1. NbV [#221]: r2SCAN meta-GGA E above hull 77 meV/atom, cohesive energy 5.52 eV/atom, DOS at the Fermi level 1.57 per eV per atom, γ_band 7.40 mJ/(mol K²), theoretical density 7.44 g/cm³; vs measured: Nb0.5V0.5 (alloy, Im-3m): Sommerfeld coefficient = 8.16 mJ/(mol K²)
2. NiGa2Al6 [Immm]: r2SCAN meta-GGA E above hull 14 meV/atom, cohesive energy 3.72 eV/atom, DOS at the Fermi level 0.24 per eV per atom, γ_band 5.04 mJ/(mol K²), theoretical density 3.88 g/cm³
3. Y12InAl7 [#140]: r2SCAN meta-GGA E above hull 0.0 meV/atom, cohesive energy 4.28 eV/atom, DOS at the Fermi level 0.52 per eV per atom, γ_band 24.6 mJ/(mol K²), theoretical density 4.24 g/cm³
4. La2CoNiC [P4/mmm]: r2SCAN meta-GGA E above hull 98 meV/atom, cohesive energy 5.12 eV/atom, DOS at the Fermi level 0.48 per eV per atom, γ_band 5.65 mJ/(mol K²), theoretical density 6.76 g/cm³
5. BaAgIn [#62]: r2SCAN meta-GGA E above hull 46 meV/atom, cohesive energy 2.86 eV/atom, DOS at the Fermi level 0.31 per eV per atom, γ_band 2.19 mJ/(mol K²), theoretical density 6.70 g/cm³
6. V6WMo3 [#11]: r2SCAN meta-GGA E above hull 9 meV/atom, cohesive energy 5.39 eV/atom, DOS at the Fermi level 0.85 per eV per atom, γ_band 20.0 mJ/(mol K²), theoretical density 9.12 g/cm³, formation enthalpy with spin-orbit coupling -0.097 eV/atom
7. Hf3C2 [#70]: r2SCAN meta-GGA E above hull 0.0 meV/atom, cohesive energy 7.79 eV/atom, DOS at the Fermi level 0.27 per eV per atom, γ_band 3.25 mJ/(mol K²), theoretical density 12.45 g/cm³, formation enthalpy with spin-orbit coupling -0.931 eV/atom
8. Mg3Ag3Zn2 [Immm]: r2SCAN meta-GGA E above hull 45 meV/atom, cohesive energy 2.22 eV/atom, DOS at the Fermi level 0.23 per eV per atom, γ_band 4.40 mJ/(mol K²), theoretical density 6.40 g/cm³
9. CaY4Se5 [#166]: r2SCAN meta-GGA E above hull 1 meV/atom, cohesive energy 5.19 eV/atom, DOS at the Fermi level 0.37 per eV per atom, γ_band 8.6 mJ/(mol K²), theoretical density 5.41 g/cm³
10. Fe2P-type Pt2Ge: r2SCAN meta-GGA E above hull 68 meV/atom, cohesive energy 5.44 eV/atom, DOS at the Fermi level 0.19 per eV per atom, γ_band 1.35 mJ/(mol K²), theoretical density 16.55 g/cm³, formation enthalpy with spin-orbit coupling -0.309 eV/atom
11. Mn2Pd5As [#55]: r2SCAN meta-GGA E above hull 20 meV/atom, cohesive energy 4.18 eV/atom, DOS at the Fermi level 0.40 per eV per atom, γ_band 7.60 mJ/(mol K²), theoretical density 9.90 g/cm³
12. BaNiZrS3 [Cmcm]: r2SCAN meta-GGA E above hull 17 meV/atom, cohesive energy 5.31 eV/atom, DOS at the Fermi level 0.13 per eV per atom, γ_band 1.80 mJ/(mol K²), theoretical density 5.13 g/cm³
13. HoCoSi [#62]: r2SCAN meta-GGA E above hull 34 meV/atom, DOS at the Fermi level 0.67 per eV per atom, γ_band 4.71 mJ/(mol K²), theoretical density 8.53 g/cm³, net magnetic moment excluding 4f moments 0.00 μB per formula unit
14. CoAuSn2 [#164]: r2SCAN meta-GGA E above hull 39 meV/atom, cohesive energy 3.70 eV/atom, DOS at the Fermi level 0.46 per eV per atom, γ_band 4.36 mJ/(mol K²), theoretical density 10.57 g/cm³, formation enthalpy with spin-orbit coupling -0.041 eV/atom
15. La2Pt4Ga3Sn [#115]: r2SCAN meta-GGA E above hull 5 meV/atom, cohesive energy 5.28 eV/atom, DOS at the Fermi level 0.49 per eV per atom, γ_band 11.6 mJ/(mol K²), theoretical density 11.33 g/cm³, formation enthalpy with spin-orbit coupling -1.027 eV/atom
16. NaCl-type ErS: r2SCAN meta-GGA E above hull 0.0 meV/atom, DOS at the Fermi level 0.41 per eV per atom, γ_band 1.96 mJ/(mol K²), theoretical density 8.23 g/cm³; vs measured: density = 8.38 g/cm³